First-principles data

PET-OMat-S (machine-learned potential) run on ordered AlP0.75As0.25 [R3m] finished: single-crystal elastic constant C44 = 39.78 GPa, Poisson's ratio (Voigt–Reuss–Hill average) = 0.259, empirically predicted hardness H_V = 6.805 GPa, isotropic aggregate V_P = 7.213 km/s, S-wave velocity of the polycrystalline material = 4.116 km/s, θ_D from the mean sound velocity = 489.6 K
PET-MAD-S 1.6+D3(BJ) (machine-learned potential) run on ZrTiSnS6 [R3] finished: single-crystal elastic constant C44 = 10.20 GPa, Poisson's ratio (Voigt–Reuss–Hill average) = 0.238